DFT results

KV3O6(SeO3)(TeO3) in P63 / r2SCAN, of the electrons alone, at long wavelengths / index of refraction (n) 2.096 / double refraction 0.231
Mg6SbAsN2 in Fm-3m / r2SCAN, of the electrons alone, at long wavelengths / index of refraction (n) 3.073 / double refraction 0.000
Be7SiN6 in Cm / r2SCAN, of the electrons alone, at long wavelengths / index of refraction (n) 2.098 / double refraction 0.108
BiMg2VO6 in Cmcm / r2SCAN, of the electrons alone, at long wavelengths / index of refraction (n) 1.931 / double refraction 0.156
trigonal rubidium hexafluorogermanate / r2SCAN, of the electrons alone, at long wavelengths / index of refraction (n) 1.439 / double refraction 0.015; vs observed: Rb2GeF6 (phase not stated): refractive index = 1.3961 (at 589 nm, middle principal value)
Al15AsO24 in R3 / r2SCAN, of the electrons alone, at long wavelengths / index of refraction (n) 1.828 / double refraction 0.010
cubic K2Sn2O3 / r2SCAN, of the electrons alone, at long wavelengths / index of refraction (n) 2.143 / double refraction 0.000
Li2YIO6 in R-3 / r2SCAN, of the electrons alone, at long wavelengths / index of refraction (n) 1.843 / double refraction 0.029
LiTiPtIn in F-43m / r2SCAN, of the electrons alone, at long wavelengths / index of refraction (n) 4.460 / double refraction 0.000
GeRuTe in P2_1/c / r2SCAN, of the electrons alone, at long wavelengths / index of refraction (n) 4.585 / double refraction 0.752
TiNbO3N in P-1 / r2SCAN, of the electrons alone, at long wavelengths / index of refraction (n) 2.854 / double refraction 0.252
RbLu2F7 in Cmmm / r2SCAN, of the electrons alone, at long wavelengths / index of refraction (n) 1.469 / double refraction 0.011